Simulation summary

We ran r²SCAN with HSE06 band edges on a Cr dopant on a Hf site in ordered Hf₀.₈₇₅Zr₀.₁₂₅O₂ (P1) (1a site at (0.53, 0.03, 0.56)) and found that its number of unpaired electrons in the -4 charge state is 4.

When NpLa₃Ca₂N₆ (P1̄) is calculated with DFT (r2SCAN), the E_form is -1.46 eV/atom.

We ran DFT (r2SCAN) on AlGaCuNi (F4̄3m) and found that its G-modulus is 52.7 GPa, its modulus of elasticity is 142 GPa, its Poisson's ratio ν is 0.35, its density ρ is 7.38 g/cm³, its incompressibility K is 157 GPa and its elastic anisotropy (universal index) is 5.3.

We ran r²SCAN+DMFT at 600 K with a fixed double counting on Co₅Y₂B₄ (Fmmm) and found that its spectral weight on magnetic ions normalised to the total at the poorer edge of the DMFT energy gap, assigned 0 if there is no gap or a broad band sets it is 0.00 % and its DMFT average long-lived local moment per Co atom is 0.10 μ_B.

We ran DFT (r2SCAN) on LuBaGe₄N₇ (P6₃mc) and found that its Ba 5p PDOS per atom integrated over occupied states is 5.9, its centroid of the occupied Ba 5p PDOS (E_VBM = 0) is -11.53 eV, its Lu 5d PDOS per atom integrated over occupied states is 1.4, its centroid of the occupied Lu 5d PDOS (E_VBM = 0) is -2.82 eV, its Lu 4f PDOS per atom integrated over occupied states is 14 and its centroid of the occupied Lu 4f PDOS (E_VBM = 0) is -2.31 eV.

When Sn₂Pt₂SeS (P2₁) is calculated with DFT (r2SCAN), the net spin moment is 0.00 Bohr magnetons per atom.

We ran DFT (r2SCAN) on the (010) surface of Pd2As (Cmc21) (ending in As over Pd and Pd) and found that its work function φ is 4.92 eV.

When PbGa₅PdRu₅ (C2) (near pair) is calculated with DFT-PBEsol, the density of electronic states g(E) within roughly 0.4 eV on either side of the Fermi level is 0.519 states/eV per atom and the energy change ΔE on forming the pair from isolated defects is -0.061 eV.